K2Sc2As2O in I4/mmm / r²SCAN shifted to the HSE06 gap / theoretical blueshift of the absorption onset from the bandgap 0.16 eV / optical absorption edge at 10 μm⁻¹ (direct transitions only) 1.98 eV / direct optical absorption coefficient α at λ = 589 nm 13 per μm / maximum theoretical PV efficiency for a 0.5-micrometer-thick absorber (direct absorption only) 17.2 %
BaAu2SiS4 in I222 / r²SCAN+rVV10 shifted to the HSE06 gap / theoretical blueshift of the absorption onset from the bandgap 1.11 eV / optical absorption edge at 10 μm⁻¹ (direct transitions only) 3.33 eV / direct optical absorption coefficient α at λ = 589 nm 0.00 per μm / maximum theoretical PV efficiency for a 0.5-micrometer-thick absorber (direct absorption only) 8.3 %
CuBeGaSe3 in Cm, monoclinic / r²SCAN shifted to the HSE06 gap / theoretical blueshift of the absorption onset from the bandgap 0.28 eV / optical absorption edge at 10 μm⁻¹ (direct transitions only) 3.00 eV / direct optical absorption coefficient α at λ = 589 nm 1.1 per μm / maximum theoretical PV efficiency for a 0.5-micrometer-thick absorber (direct absorption only) 20.9 %
chalcopyrite zinc germanium diphosphide / r²SCAN shifted to the HSE06 gap / theoretical blueshift of the absorption onset from the bandgap 0.48 eV / optical absorption edge at 10 μm⁻¹ (direct transitions only) 2.79 eV / direct optical absorption coefficient α at λ = 589 nm 0.00 per μm / maximum theoretical PV efficiency for a 0.5-micrometer-thick absorber (direct absorption only) 11.7 %
CsPuHCl6 in P1, triclinic / r²SCAN+rVV10 shifted to the HSE06 gap / theoretical blueshift of the absorption onset from the bandgap 0.06 eV / optical absorption edge at 10 μm⁻¹ (direct transitions only) 3.99 eV / direct optical absorption coefficient α at λ = 589 nm 0.00 per μm / maximum theoretical PV efficiency for a 0.5-micrometer-thick absorber (direct absorption only) 5.2 %
TlGdMnSe3 in Cmcm, orthorhombic / r²SCAN+rVV10 shifted to the HSE06 gap / theoretical blueshift of the absorption onset from the bandgap 0.22 eV / optical absorption edge at 10 μm⁻¹ (direct transitions only) 3.09 eV / direct optical absorption coefficient α at λ = 589 nm 0.00 per μm / maximum theoretical PV efficiency for a 0.5-micrometer-thick absorber (direct absorption only) 9.1 %
Rb3PbNp2O9 in P-3m1, trigonal / r²SCAN shifted to the HSE06 gap / theoretical blueshift of the absorption onset from the bandgap 0.11 eV / optical absorption edge at 10 μm⁻¹ (direct transitions only) 2.12 eV / direct optical absorption coefficient α at λ = 589 nm 7.0 per μm / maximum theoretical PV efficiency for a 0.5-micrometer-thick absorber (direct absorption only) 14.2 %
Ba2CmMoO6 in P-1, triclinic / r²SCAN+U shifted to the HSE06 gap / theoretical blueshift of the absorption onset from the bandgap 0.80 eV / optical absorption edge at 10 μm⁻¹ (direct transitions only) 2.76 eV / direct optical absorption coefficient α at λ = 589 nm 3.8 per μm / maximum theoretical PV efficiency for a 0.5-micrometer-thick absorber (direct absorption only) 17.4 %
dichromium trisulfide (Cr2S3) in R-3m, rhombohedral / r²SCAN+rVV10 shifted to the HSE06 gap / theoretical blueshift of the absorption onset from the bandgap 0.26 eV / optical absorption edge at 10 μm⁻¹ (direct transitions only) 2.52 eV / direct optical absorption coefficient α at λ = 589 nm 0.00 per μm / maximum theoretical PV efficiency for a 0.5-micrometer-thick absorber (direct absorption only) 12.9 %
Cs3Cu3P2 in R-3m, rhombohedral / r²SCAN+rVV10 shifted to the HSE06 gap / theoretical blueshift of the absorption onset from the bandgap 0.21 eV / optical absorption edge at 10 μm⁻¹ (direct transitions only) 2.54 eV / direct optical absorption coefficient α at λ = 589 nm 1.4 per μm / maximum theoretical PV efficiency for a 0.5-micrometer-thick absorber (direct absorption only) 18.2 %
C4H16I4N2O2Sn in P21/c, monoclinic / r²SCAN+rVV10 shifted to the HSE06 gap / theoretical blueshift of the absorption onset from the bandgap 0.02 eV / optical absorption edge at 10 μm⁻¹ (direct transitions only) 2.20 eV / direct optical absorption coefficient α at λ = 589 nm 9.4 per μm / maximum theoretical PV efficiency for a 0.5-micrometer-thick absorber (direct absorption only) 30.2 %
K2AgBi in Cmcm / r²SCAN+rVV10 shifted to the HSE06 gap / theoretical blueshift of the absorption onset from the bandgap 0.48 eV / optical absorption edge at 10 μm⁻¹ (direct transitions only) 2.08 eV / direct optical absorption coefficient α at λ = 589 nm 12 per μm / maximum theoretical PV efficiency for a 0.5-micrometer-thick absorber (direct absorption only) 18.3 %
BiInS in Pnma / r²SCAN shifted to the HSE06 gap with spin–orbit coupling / theoretical blueshift of the absorption onset from the bandgap 0.18 eV / optical absorption edge at 10 μm⁻¹ (direct transitions only) 1.14 eV / direct optical absorption coefficient α at λ = 589 nm 26 per μm / maximum theoretical PV efficiency for a 0.5-micrometer-thick absorber (direct absorption only) 17.3 %
NaNi2S3 in P-3m1, trigonal / r²SCAN shifted to the HSE06 gap / theoretical blueshift of the absorption onset from the bandgap 0.23 eV / optical absorption edge at 10 μm⁻¹ (direct transitions only) 1.24 eV / direct optical absorption coefficient α at λ = 589 nm 14 per μm / maximum theoretical PV efficiency for a 0.5-micrometer-thick absorber (direct absorption only) 24.7 %
CuHgPdO4 in Imma / r²SCAN shifted to the HSE06 gap / theoretical blueshift of the absorption onset from the bandgap 0.62 eV / optical absorption edge at 10 μm⁻¹ (direct transitions only) 2.56 eV / direct optical absorption coefficient α at λ = 589 nm 0.38 per μm / maximum theoretical PV efficiency for a 0.5-micrometer-thick absorber (direct absorption only) 13.4 %
Rb3Bi2USe6 in C2/m / r²SCAN+rVV10 shifted to the HSE06 gap / theoretical blueshift of the absorption onset from the bandgap 0.28 eV / optical absorption edge at 10 μm⁻¹ (direct transitions only) 3.62 eV / direct optical absorption coefficient α at λ = 589 nm 8.0 per μm / maximum theoretical PV efficiency for a 0.5-micrometer-thick absorber (direct absorption only) 25.5 %
Ba3GaN3 in P63/m / r²SCAN shifted to the HSE06 gap / theoretical blueshift of the absorption onset from the bandgap 0.44 eV / optical absorption edge at 10 μm⁻¹ (direct transitions only) 2.18 eV / direct optical absorption coefficient α at λ = 589 nm 8.2 per μm / maximum theoretical PV efficiency for a 0.5-micrometer-thick absorber (direct absorption only) 20.2 %
MgMn5Se6 in C2/m, monoclinic / r²SCAN shifted to the HSE06 gap / theoretical blueshift of the absorption onset from the bandgap 0.56 eV / optical absorption edge at 10 μm⁻¹ (direct transitions only) 3.14 eV / direct optical absorption coefficient α at λ = 589 nm 0.00 per μm / maximum theoretical PV efficiency for a 0.5-micrometer-thick absorber (direct absorption only) 6.4 %
Na2Ag(CO3)2 in P21/c, monoclinic / r²SCAN shifted to the HSE06 gap / theoretical blueshift of the absorption onset from the bandgap 0.28 eV / direct optical absorption coefficient α at λ = 589 nm 0.098 per μm / maximum theoretical PV efficiency for a 0.5-micrometer-thick absorber (direct absorption only) 11.2 %
ordered BaTe0.5Se0.5 in R-3m, rhombohedral / r²SCAN+rVV10 shifted to the HSE06 gap / theoretical blueshift of the absorption onset from the bandgap 0.37 eV / optical absorption edge at 10 μm⁻¹ (direct transitions only) 3.00 eV / direct optical absorption coefficient α at λ = 589 nm 0.00 per μm / maximum theoretical PV efficiency for a 0.5-micrometer-thick absorber (direct absorption only) 6.6 %
GdTa6Cl18 in R-3, rhombohedral / r²SCAN+rVV10 shifted to the HSE06 gap / theoretical blueshift of the absorption onset from the bandgap 1.21 eV / optical absorption edge at 10 μm⁻¹ (direct transitions only) 1.87 eV / direct optical absorption coefficient α at λ = 589 nm 1.3 per μm / maximum theoretical PV efficiency for a 0.5-micrometer-thick absorber (direct absorption only) 3.4 %
K2NbCl4F2 in C2/m, monoclinic / r²SCAN+rVV10 shifted to the HSE06 gap / theoretical blueshift of the absorption onset from the bandgap 0.52 eV / optical absorption edge at 10 μm⁻¹ (direct transitions only) 3.22 eV / direct optical absorption coefficient α at λ = 589 nm 0.00 per μm / maximum theoretical PV efficiency for a 0.5-micrometer-thick absorber (direct absorption only) 2.1 %
GeSbTe3 in R-3 / r²SCAN+rVV10 shifted to the HSE06 gap / theoretical blueshift of the absorption onset from the bandgap 0.31 eV / optical absorption edge at 10 μm⁻¹ (direct transitions only) 1.36 eV / direct optical absorption coefficient α at λ = 589 nm 54 per μm / maximum theoretical PV efficiency for a 0.5-micrometer-thick absorber (direct absorption only) 14.5 %
RbKAgAs in P21/m, monoclinic / r²SCAN+rVV10 shifted to the HSE06 gap / theoretical blueshift of the absorption onset from the bandgap 0.33 eV / optical absorption edge at 10 μm⁻¹ (direct transitions only) 2.34 eV / direct optical absorption coefficient α at λ = 589 nm 0.45 per μm / maximum theoretical PV efficiency for a 0.5-micrometer-thick absorber (direct absorption only) 18.3 %